Crystal & Space group & Theory & Result \\
\hline
BCo$_4$Ge & Pnma & DFT-r2SCAN & volume of the unit cell 246.5 Å³; number of atoms in the cell 24; volume per atom 10.27 Å³ \\
Cd$_2$MgSe$_2$Te & Cmc2$_1$ & DFT (LDA) & volume of the unit cell (24 atoms) 678.6 Å³ \\
AcAlLi$_2$S$_4$ & P3$_1$21 & DFT-r2SCAN & volume of the unit cell 521.3 Å³; number of atoms in the cell 24; volume per atom 21.72 Å³ \\
AgCGa & F-43m & BLYP & volume of the unit cell 184.4 Å³; number of atoms in the cell 12 \\
CdZnSeTe & P3m1 & PET-OMat-S (machine-learned potential) & volume of the unit cell 118.9 Å³; number of formula units Z 1 \\
BaCuPO4 & I-4 & SevenNet-l3i5 (machine-learned potential) & volume of the unit cell 238.1 Å³; number of formula units Z 2 \\
α-GaPO4 & P3121 & MACE-MPA-0 (machine-learned potential) & volume of the unit cell (Z = 3) 247.9 Å³ \\
C$_{15}$LiNb$_{10}$S$_6$Ta$_6$Ti$_2$ & C2/m & DFT-r2SCAN & volume of the unit cell 1031 Å³; number of formula units Z 2 \\
MgO$_4$SnZn$_2$ & Cm & rev-vdW-DF2 & volume of the unit cell (Z = 2) 200.5 Å³ \\
AlBeNiSc & F-43m & DFT-PBE & volume of the unit cell 217.1 Å³; number of atoms in the cell 16 \\
AlB$_2$Ti$_2$ & P-6m2 & DFT-r2SCAN & volume of the unit cell 60.00 Å³; number of formula units Z 1 \\
2H-LiSe$_2$Ta & - & r2SCAN+rVV10 & volume of the unit cell 142.1 Å³; number of formula units Z 2 \\
Br$_4$C$_3$Cl$_2$Y$_6$ & P-1 & rev-vdW-DF2 & volume of the unit cell 344.6 Å³; number of atoms in the cell 15; volume per atom 22.97 Å³ \\
HIY & R-3m & r2SCAN+rVV10 & volume of the unit cell (hexagonal axes, Z = 6) 417.4 Å³ \\
HfTi3CN2 & P1 & DFT-r2SCAN & volume of the unit cell (Z = 2) 163.5 Å³; volume per atom 11.68 Å³ \\
chalcopyrite magnesium silicon phosphide & - & PET-MAD-S 1.6 (machine-learned potential) & volume of the unit cell (16 atoms) 335.6 Å³; volume per atom 20.97 Å³ \\